First-principles data

crystal & symmetry & theory & remark & result \\
\hline
Sr4Bi3Mn7AlO24 & R3 & DFT-HSE06 & - & conventional cell volume (hexagonal axes) 1294 Å³; number of formula units Z 3 \\
Ca$_{6}$SiGe$_{5}$ & C2 & DFT-r2SCAN & - & unit cell volume (Z = 2) 588.4 Å³; volume per atom 24.51 Å³ \\
Ti$_{5}$Zn$_{2}$Sn & I4/mmm & DFT-r2SCAN & - & cell volume (Z = 2) 268.6 Å³ \\
B$_{4}$N$_{3}$Sb & P$\bar{6}$m2 & PET-OMat-S+D3(BJ) (machine-learned potential) & doubtful: it relaxed to a cell whose proportions differ from the given one's by over 8% & unit cell volume (8 atoms) 109.2 Å³ \\
NbWHfTiO$_{8}$ & Pm & DFT-r2SCAN & - & unit cell volume 138.2 Å³; number of atoms in the cell 12 \\
Hf$_{2}$VB$_{6}$ & P6/mmm & r²SCAN+rVV10 & - & volume of the unit cell 82.08 Å³; number of atoms in the cell 9 \\
B2 AlNi & Pm$\bar{3}$m & DFT-r2SCAN & - & unit cell volume 23.43 Å³; number of atoms in the cell 2; volume per atom 11.72 Å³ \\
rocksalt silicon carbide & Fm$\bar{3}$m & DFT-PBE & - & conventional cell volume 66.81 Å³; number of atoms in the cell 8; volume per atom 8.351 Å³ \\
RhCo$_{3}$Ag$_{3}$Pt & P$\bar{4}$m2 & MACE-MPA-0 (machine-learned potential) & - & unit cell volume (Z = 1) 117.4 Å³ \\
ordered Zn$_{0.5}$Cd$_{0.25}$Hg$_{0.25}$Te & P$\bar{4}$2m & Stillinger-Weber (force field) & - & conventional cell volume (8 atoms) 247.9 Å³; volume per atom 30.99 Å³ \\
tavorite lithium iron fluorosulfate & - & r²SCAN+U & - & unit cell volume 182.7 Å³; number of atoms in the cell 16 \\
VMoIrAu & Pmmm & DFT-HSE06 & - & unit cell volume (Z = 1) 58.35 Å³; volume per atom 14.59 Å³ \\